With HSEsol, we obtain for MgHg2ZnSe4 [P-42m] a cell volume V of 208.9 Å³, a number of formula units Z of 1 and a volume per atom of 26.12 Å³.

With r2SCAN, we obtain for YRh2GaB [Cmcm] a unit cell volume (Z = 4) of 322.0 Å³.

With PBE, we obtain for MnFe3Pd2Co2 [P4mm] a volume of the unit cell of 103.4 Å³ and a number of formula units Z of 1.

With r2SCAN, we obtain for ZrNi6Si6 [P6/mmm] a cell volume (13 atoms) of 157.3 Å³.

Calculations on Co5Al4Si [P4/mmm] with r2SCAN yield a cell volume V (Z = 1) of 111.3 Å³.

Calculations on ZnGe [Cm] with r2SCAN yield a unit cell volume of 156.8 Å³, a number of atoms in the cell of 8 and a volume per atom of 19.59 Å³.

With PET-MAD-S 1.6 (machine-learned potential), we obtain for TiNb2C [Pmn21] a cell volume V of 118.3 Å³ and a number of formula units Z of 2.

With PBE, we obtain for RbF [F-43m] a unit cell volume of 248.5 Å³ and a number of atoms in the cell of 8.

Calculations on Sc3In2Te6 [C2/m] with r²SCAN+rVV10 yield a cell volume V (Z = 2) of 677.6 Å³.

Calculations on PtAgCuAl [P42/mmc] with HISS yield a unit cell volume of 115.8 Å³ and a number of atoms in the cell of 8.

Calculations on Co4GeSi3 [R3] with PBEsol yield a unit-cell volume (hexagonal axes, 24 atoms) of 261.4 Å³ and a volume per atom of 10.89 Å³.

With vdW-DF3-opt1, we obtain for Sr2PdAl3 [P-6m2] a cell volume V (Z = 1) of 153.8 Å³.